Calculated properties

At the r2SCAN+rVV10 shifted to the HSE06 gap level, Al₂Cl₈LiRb in R-3 shows a photon energy hν at the 1 per micron onset of direct absorption of 7.15 eV, a calculated absorption onset energy minus bandgap of 0.13 eV, a photon energy hν at the 10 per micron onset of direct absorption of 7.87 eV, an α_dir(589 nm) of 0.00 per μm and a theoretical maximum power conversion efficiency of a 0.5 μm thick solar cell from direct absorption of 0.0 %.